Computed values

Q: What does PBE give for orthorhombic TiSi (space group No. 65)?
A: The conventional cell volume (4 atoms) is 58.84 Å³.

Task: estimate the r2SCAN result for monoclinic Cd₃ZnS₄ (space group No. 8).
Answer: unit cell volume 382.3 Å³ and number of formula units Z 2

Task: estimate the r2SCAN result for orthorhombic Ir₅Rh (space group No. 25).
Answer: unit-cell volume (Z = 2) 170.1 Å³

Task: estimate the PET-MAD-S 1.6 (machine-learned potential) result for CdZnO2 (space group Pmn21).
Answer: unit cell volume (8 atoms) 109.3 Å³ and volume per atom 13.66 Å³

Task: estimate the MS-PBEl result for hexagonal TaRhFe (space group No. 194).
Answer: conventional cell volume (6 atoms) 81.94 Å³ and volume per atom 13.66 Å³

Task: estimate the PBEsol result for Ti3Zn2Ga (space group P4/mmm).
Answer: volume of the unit cell (Z = 1) 89.42 Å³

Task: estimate the r2SCAN+U+rVV10 result for monoclinic MnW₂Cl₁₀ (space group No. 15).
Answer: unit cell volume 1288 Å³, number of atoms in the cell 52 and volume per atom 24.76 Å³

Q: What does r2SCAN give for monoclinic Ac₅Ni₂Pd₂In (space group No. 10)?
A: The volume of the unit cell is 280.6 Å³ and the number of atoms in the cell is 10.

Q: What does PBEsol give for RhIr2Mg3 (space group P4/mmm)?
A: The unit cell volume is 87.89 Å³ and the number of formula units Z is 1.

Q: What does PBEsol give for orthorhombic LuIn₂S₄ (space group No. 74)?
A: The volume of the conventional unit cell (Z = 4) is 671.6 Å³.

Q: What does r2SCAN give for C15 HfCo₂?
A: The unit cell volume is 325.9 Å³ and the number of atoms in the cell is 24.

Task: estimate the PET-OMat-S (machine-learned potential) result for trigonal TiTaNbN₃ (space group No. 156).
Answer: volume of the conventional unit cell (6 atoms) 63.01 Å³

Q: What does PBE give for orthorhombic Zr₃TiS₈ (space group No. 38)?
A: The volume of the conventional unit cell is 483.0 Å³ and the number of formula units Z is 2.

Q: What does PET-OMAD-S (machine-learned potential) give for InGa2AlSb2As2 (space group Cm)?
A: The volume of the conventional unit cell is 432.7 Å³, the number of formula units Z is 2 and the volume per atom is 27.04 Å³.

Task: estimate the optB88-vdW result for rock-salt InN (space group Fm-3m).
Answer: unit cell volume 106.0 Å³ and number of formula units Z 4

Task: estimate the r2SCAN+U+rVV10 result for tetragonal Cu₂CdO₂ (space group No. 141).
Answer: volume of the unit cell 249.0 Å³, number of atoms in the cell 20 and volume per atom 12.45 Å³